DFT results

When cubic MgScZn₂ in Fm3̄m is calculated with HSE06, the cell volume V is 286.5 Å³ and the number of formula units Z is 4.
We ran r²SCAN on cubic iron in Fm3̄m (remark: doubtful) and found that its unit cell volume is 39.69 Å³ and its number of atoms in the cell is 4.
We ran LAK on wurtzite indium(III) arsenide in P6₃mc and found that its volume of the unit cell is 120.1 Å³ and its number of formula units Z is 2.
We ran PET-MAD-S 1.6 (machine-learned potential) on TaNbC2 in R-3m and found that its unit cell volume (hexagonal axes, 12 atoms) is 134.6 Å³ and its volume per atom is 11.22 Å³.
When wurtzite GaSb in P63mc is calculated with LDA, the cell volume (4 atoms) is 111.0 Å³.
When trigonal AuInS₂ in P3m1 is calculated with PBEsol, the conventional cell volume (4 atoms) is 96.94 Å³ and the volume per atom is 24.24 Å³.
We ran PBEsol on tetragonal Sn₁₃C in I4̄m2 and found that its volume of the conventional unit cell is 886.2 Å³, its number of formula units Z is 2 and its volume per atom is 31.65 Å³.
We ran r²SCAN+rVV10 on Sr2H3Br in P-3m1 and found that its conventional cell volume is 106.4 Å³, its number of formula units Z is 1 and its volume per atom is 17.74 Å³.
When defect stannite HgIn₂Te₄ is calculated with PET-OMAD-S (machine-learned potential), the unit-cell volume is 477.6 Å³ and the number of atoms in the cell is 14.
When B2NP in P-3m1 is calculated with rVV10, the unit cell volume is 87.76 Å³ and the number of formula units Z is 2.
When orthorhombic lithium hydrogen sulfide in Ama2 is calculated with PBEsol, the cell volume is 182.2 Å³, the number of formula units Z is 4 and the volume per atom is 15.18 Å³.
We ran B3LYP on full-Heusler Mn₂VGa and found that its volume of the conventional unit cell is 243.5 Å³ and its number of atoms in the cell is 16.
We ran PBE on tetragonal Fe₂PtPd in P4/mmm and found that its unit cell volume is 55.65 Å³, its number of atoms in the cell is 4 and its volume per atom is 13.91 Å³.
When SrEuGe2 in Amm2 is calculated with r²SCAN, the cell volume is 220.6 Å³, the number of atoms in the cell is 8 and the volume per atom is 27.58 Å³.
We ran rSCAN on cubic Ir₃Rh in Pm3̄m and found that its volume of the conventional unit cell (4 atoms) is 56.38 Å³.
We ran PBEsol on defect chalcopyrite mercury gallium selenide in I4̄ and found that its conventional cell volume (Z = 2) is 356.6 Å³.
We ran r²SCAN on tetragonal SrCo₂B₂ in I4/mmm and found that its unit cell volume is 136.3 Å³, its number of formula units Z is 2 and its volume per atom is 13.63 Å³.
We ran optB88-vdW on tetragonal LaNiGe₂Si in I4mm and found that its cell volume (10 atoms) is 187.0 Å³ and its volume per atom is 18.70 Å³.
When tetragonal CsRbCaH₄ in I4mm is calculated with r²SCAN, the cell volume is 313.0 Å³ and the number of formula units Z is 2.
When orthorhombic GeSiCSn in Pmm2 is calculated with r²SCAN+D3(BJ), the cell volume (8 atoms) is 145.4 Å³ and the volume per atom is 18.17 Å³.
When spinel magnesium orthogermanate is calculated with PET-MAD-S 1.6 (machine-learned potential), the unit cell volume is 561.0 Å³, the number of atoms in the cell is 56 and the volume per atom is 10.02 Å³.
We ran r²SCAN on Rh2Sb in Pnma and found that its volume of the conventional unit cell (Z = 4) is 192.8 Å³ and its volume per atom is 16.07 Å³.
We ran HSE06 on trigonal In₂GaP₃ in P3m1 and found that its volume of the conventional unit cell (12 atoms) is 286.5 Å³.
We ran r²SCAN on orthorhombic GaB₂As₂Sb in Imm2 and found that its conventional cell volume (Z = 2) is 214.4 Å³.